hexagonal cadmium telluride (space group P6_422), electrons
functional: HSE06+SOC
thermopower S with 1e+18 carriers/cm³ at 600 K: -260 μV K⁻¹
thermopower S with 1e+19 carriers/cm³ at 600 K: -102 μV K⁻¹

Hg2As3Br (space group C2/c), electrons
functional: r2SCAN+SOC
thermopower S with 1e+18 carriers/cm³ at 600 K: -572 μV K⁻¹
thermopower S with 1e+19 carriers/cm³ at 600 K: -375 μV K⁻¹
thermopower S with 1e+20 carriers/cm³ at 600 K: -191 μV K⁻¹
thermopower S with 1e+21 carriers/cm³ at 600 K: -59 μV K⁻¹

trigonal Nb1 O6 Sr1 V1 (space group P3), electrons
functional: HSE06+SOC
remark: The electrons are so heavy that they may hop rather than move in bands, which the calculation assumes
thermopower S with 1e+18 carriers/cm³ at 600 K: -854 μV K⁻¹
thermopower S with 1e+19 carriers/cm³ at 600 K: -656 μV K⁻¹
thermopower S with 1e+20 carriers/cm³ at 600 K: -457 μV K⁻¹
thermopower S with 1e+21 carriers/cm³ at 600 K: -259 μV K⁻¹

orthorhombic phosphenic fluoride (space group P2_12_12_1), holes
functional: HSE06+SOC
thermopower S with 1e+18 carriers/cm³ at 600 K: 840 μV K⁻¹
thermopower S with 1e+19 carriers/cm³ at 600 K: 642 μV K⁻¹
thermopower S with 1e+20 carriers/cm³ at 600 K: 444 μV K⁻¹
thermopower S with 1e+21 carriers/cm³ at 600 K: 247 μV K⁻¹

monoclinic dithallium tritelluride (space group C2/c), holes
functional: HSE06+SOC
thermopower S with 1e+18 carriers/cm³ at 600 K: 597 μV K⁻¹
thermopower S with 1e+19 carriers/cm³ at 600 K: 416 μV K⁻¹
thermopower S with 1e+20 carriers/cm³ at 600 K: 237 μV K⁻¹
thermopower S with 1e+21 carriers/cm³ at 600 K: 98 μV K⁻¹

monoclinic O5 Pb2 W1 (space group C2/m), electrons
functional: HSE06+SOC
thermopower S with 1e+18 carriers/cm³ at 600 K: -612 μV K⁻¹
thermopower S with 1e+19 carriers/cm³ at 600 K: -414 μV K⁻¹
thermopower S with 1e+20 carriers/cm³ at 600 K: -219 μV K⁻¹
thermopower S with 1e+21 carriers/cm³ at 600 K: -54 μV K⁻¹

monoclinic Cu2 In2 S1 Se3 (space group C2), electrons
functional: HSE06+SOC
thermopower S with 1e+18 carriers/cm³ at 600 K: -297 μV K⁻¹
thermopower S with 1e+19 carriers/cm³ at 600 K: -129 μV K⁻¹
thermopower S with 1e+20 carriers/cm³ at 600 K: -43 μV K⁻¹

orthorhombic S4 Sr1 Y2 (space group Cmcm), electrons
functional: r2SCAN+SOC
thermopower S with 1e+18 carriers/cm³ at 600 K: -533 μV K⁻¹
thermopower S with 1e+19 carriers/cm³ at 600 K: -336 μV K⁻¹
thermopower S with 1e+20 carriers/cm³ at 600 K: -154 μV K⁻¹
thermopower S with 1e+21 carriers/cm³ at 600 K: -40 μV K⁻¹

antiperovskite Y3InC, holes
functional: HSE06+SOC
thermopower S with 1e+18 carriers/cm³ at 600 K: -31 μV K⁻¹
thermopower S with 1e+19 carriers/cm³ at 600 K: -29 μV K⁻¹
thermopower S with 1e+20 carriers/cm³ at 600 K: 5 μV K⁻¹
thermopower S with 1e+21 carriers/cm³ at 600 K: 70 μV K⁻¹

rhombohedral magnesium orthovanadate (space group R-3m), electrons
functional: r2SCAN+SOC
remark: The electrons are so heavy that they may hop rather than move in bands, which the calculation assumes
thermopower S with 1e+18 carriers/cm³ at 600 K: -877 μV K⁻¹
thermopower S with 1e+19 carriers/cm³ at 600 K: -678 μV K⁻¹
thermopower S with 1e+20 carriers/cm³ at 600 K: -480 μV K⁻¹
thermopower S with 1e+21 carriers/cm³ at 600 K: -281 μV K⁻¹

spinel zinc aluminum selenide, holes
functional: HSE06+SOC
thermopower S with 1e+18 carriers/cm³ at 600 K: 731 μV K⁻¹
thermopower S with 1e+19 carriers/cm³ at 600 K: 532 μV K⁻¹
thermopower S with 1e+20 carriers/cm³ at 600 K: 334 μV K⁻¹
thermopower S with 1e+21 carriers/cm³ at 600 K: 134 μV K⁻¹

Ba4Nb2TeO12 (space group R3m), holes
functional: HSE06+SOC
remark: The holes are so heavy that they may hop rather than move in bands, which the calculation assumes
thermopower S with 1e+18 carriers/cm³ at 600 K: 823 μV K⁻¹
thermopower S with 1e+19 carriers/cm³ at 600 K: 625 μV K⁻¹
thermopower S with 1e+20 carriers/cm³ at 600 K: 426 μV K⁻¹
thermopower S with 1e+21 carriers/cm³ at 600 K: 226 μV K⁻¹

orthorhombic vanadium pentoxide (space group Fdd2), electrons
functional: r2SCAN+SOC
thermopower S with 1e+18 carriers/cm³ at 600 K: -762 μV K⁻¹
thermopower S with 1e+19 carriers/cm³ at 600 K: -563 μV K⁻¹
thermopower S with 1e+20 carriers/cm³ at 600 K: -365 μV K⁻¹
thermopower S with 1e+21 carriers/cm³ at 600 K: -170 μV K⁻¹

cubic Mg6 O8 Sn1 (space group Fm-3m), holes
functional: r2SCAN+SOC
thermopower S with 1e+18 carriers/cm³ at 600 K: 805 μV K⁻¹
thermopower S with 1e+19 carriers/cm³ at 600 K: 607 μV K⁻¹
thermopower S with 1e+20 carriers/cm³ at 600 K: 408 μV K⁻¹
thermopower S with 1e+21 carriers/cm³ at 600 K: 209 μV K⁻¹

Sr4Cu2O7 (space group P21/c), holes
functional: r2SCAN+SOC
remark: The undoped crystal's own electrons and holes change the coefficient by 10 μV/K or more up to 10¹⁹ per cm³ at 900 K, and the second set's often at heavier doping and lower temperature too. Those values hang on the gap, and on giving electrons and holes the same relaxation time. r2SCAN usually makes a gap too narrow
thermopower S with 1e+18 carriers/cm³ at 600 K: 730 μV K⁻¹
thermopower S with 1e+19 carriers/cm³ at 600 K: 534 μV K⁻¹
thermopower S with 1e+20 carriers/cm³ at 600 K: 338 μV K⁻¹
thermopower S with 1e+21 carriers/cm³ at 600 K: 156 μV K⁻¹

hexagonal Sn1 Sr1 Zn1 (space group P6_3/mmc), holes
functional: r2SCAN+SOC
remark: The undoped crystal's own electrons and holes change the coefficient by 10 μV/K or more up to 10²⁰ per cm³ at 300 K, up to 10²⁰ at 600 K and up to 10²⁰ at 900 K, and the second set's often at heavier doping and lower temperature too. Those values, of which some even have their sign reversed, hang on the overlap, and on giving electrons and holes the same relaxation time. r2SCAN can close a real gap. HSE06 gives these bands no gap
thermopower S with 1e+18 carriers/cm³ at 600 K: -22 μV K⁻¹
thermopower S with 1e+19 carriers/cm³ at 600 K: -20 μV K⁻¹
thermopower S with 1e+21 carriers/cm³ at 600 K: 28 μV K⁻¹

orthorhombic titanium diphosphide (space group Pnma), electrons
functional: r2SCAN+SOC
remark: The undoped crystal's own electrons and holes change the coefficient by 10 μV/K or more up to 10²¹ per cm³ at 300 K, up to 10²¹ at 600 K and up to 10²¹ at 900 K, and the second set's often at heavier doping and lower temperature too. Those values hang on the overlap, and on giving electrons and holes the same relaxation time. r2SCAN can close a real gap
thermopower S with 1e+18 carriers/cm³ at 600 K: -20 μV K⁻¹
thermopower S with 1e+19 carriers/cm³ at 600 K: -20 μV K⁻¹
thermopower S with 1e+20 carriers/cm³ at 600 K: -21 μV K⁻¹
thermopower S with 1e+21 carriers/cm³ at 600 K: -34 μV K⁻¹

hexagonal P1 Sr1 (space group P-62m), electrons
functional: HSE06+SOC
thermopower S with 1e+18 carriers/cm³ at 600 K: -508 μV K⁻¹
thermopower S with 1e+19 carriers/cm³ at 600 K: -314 μV K⁻¹
thermopower S with 1e+20 carriers/cm³ at 600 K: -152 μV K⁻¹
thermopower S with 1e+21 carriers/cm³ at 600 K: -88 μV K⁻¹

hexagonal silicon pyrophosphate (space group P6_3/m), electrons
functional: HSE06+SOC
thermopower S with 1e+18 carriers/cm³ at 600 K: -499 μV K⁻¹
thermopower S with 1e+19 carriers/cm³ at 600 K: -303 μV K⁻¹
thermopower S with 1e+20 carriers/cm³ at 600 K: -127 μV K⁻¹

Sr2ZnBiP (space group P21/m), holes
functional: HSE06+SOC
thermopower S with 1e+18 carriers/cm³ at 600 K: 408 μV K⁻¹
thermopower S with 1e+19 carriers/cm³ at 600 K: 222 μV K⁻¹
thermopower S with 1e+20 carriers/cm³ at 600 K: 89 μV K⁻¹

Sr2ScNbO6 (space group P21/c), electrons
functional: HSE06+SOC
thermopower S with 1e+18 carriers/cm³ at 600 K: -716 μV K⁻¹
thermopower S with 1e+19 carriers/cm³ at 600 K: -518 μV K⁻¹
thermopower S with 1e+20 carriers/cm³ at 600 K: -325 μV K⁻¹
thermopower S with 1e+21 carriers/cm³ at 600 K: -147 μV K⁻¹

monoclinic As1 Ga1 O6 Zn2 (space group C2/c), holes
functional: HSE06+SOC
thermopower S with 1e+18 carriers/cm³ at 600 K: 839 μV K⁻¹
thermopower S with 1e+19 carriers/cm³ at 600 K: 640 μV K⁻¹
thermopower S with 1e+20 carriers/cm³ at 600 K: 442 μV K⁻¹
thermopower S with 1e+21 carriers/cm³ at 600 K: 245 μV K⁻¹

monoclinic Ba1 In2 O4 (space group P2_1/c), electrons
functional: HSE
thermopower S with 1e+18 carriers/cm³ at 600 K: -423 μV K⁻¹
thermopower S with 1e+19 carriers/cm³ at 600 K: -231 μV K⁻¹
thermopower S with 1e+20 carriers/cm³ at 600 K: -80 μV K⁻¹

tetragonal zinc gallium selenide (space group P-42m), electrons
functional: r2SCAN+SOC
thermopower S with 1e+18 carriers/cm³ at 600 K: -366 μV K⁻¹
thermopower S with 1e+19 carriers/cm³ at 600 K: -187 μV K⁻¹
thermopower S with 1e+20 carriers/cm³ at 600 K: -100 μV K⁻¹